Q: What does r2SCAN+rVV10 give for Ag2HgSnTe4 (I-4)?
A: The volume of the conventional unit cell (16 atoms) is 535.8 Å³.

Q: What does DFT-PBE give for GeMn<sub>2</sub>Si (P2<sub>1</sub>)?
A: The unit cell volume is 97.99 Å³ and the number of formula units Z is 2.

Task: estimate the vdW-DF3-opt2 result for sodalite-type Al<sub>6</sub>Ca<sub>4</sub>O<sub>16</sub>W (I-43m).
Answer: unit-cell volume 825.7 Å³, number of formula units Z 2 and volume per atom 15.29 Å³

Task: estimate the r2SCAN+D3(BJ) result for Se<sub>2</sub>Zr (Cmc2<sub>1</sub>).
Answer: unit cell volume (12 atoms) 310.9 Å³ and volume per atom 25.91 Å³

Task: estimate the DFT (LDA) result for Sc2N (I41/amd).
Answer: unit cell volume 181.3 Å³, number of atoms in the cell 12 and volume per atom 15.11 Å³

Task: estimate the MACE-MPA-0 (machine-learned potential) result for KS<sub>2</sub>Sm (R-3m).
Answer: cell volume (hexagonal axes, Z = 3) 330.1 Å³ and volume per atom 27.51 Å³

Q: What does DFT (r2SCAN) give for AuCu<sub>6</sub>O<sub>8</sub> (P2/m)?
A: The cell volume is 174.3 Å³ and the number of atoms in the cell is 15.

Q: What does PET-OMat-S (machine-learned potential) give for Pd9NiIn2 (P4/mmm)?
A: The volume of the unit cell is 188.7 Å³ and the number of atoms in the cell is 12.

Task: estimate the PBE+D3(BJ) result for AuClInSb (Pmn2<sub>1</sub>).
Answer: conventional cell volume (8 atoms) 191.9 Å³ and volume per atom 23.99 Å³

Q: What does r2SCAN+rVV10 give for PdTe<sub>3</sub> (P6<sub>3</sub>mc)?
A: The unit cell volume (24 atoms) is 649.0 Å³ and the volume per atom is 27.04 Å³.

Q: What does DFT (LDA) give for Te<sub>4</sub>Ti (P4/mcc)?
A: The volume of the conventional unit cell is 270.7 Å³ and the number of formula units Z is 2.

Task: estimate the r2SCAN+D3(BJ) result for ordered HfS<sub>0.5</sub>Se<sub>1.5</sub> (Pm).
Answer: cell volume V (6 atoms) 147.4 Å³ and volume per atom 24.56 Å³